Computed values

Within Meep, on r2SCAN+rVV10 with the gap of HSE06, copper mercury aluminum telluride (CuHg2AlTe4) (No. 31) is found to have a wire grid polarizer contrast ratio at 365 nm of 23.4 dB and a pass-axis transmittance of the wire grid at 365 nm of 68 %.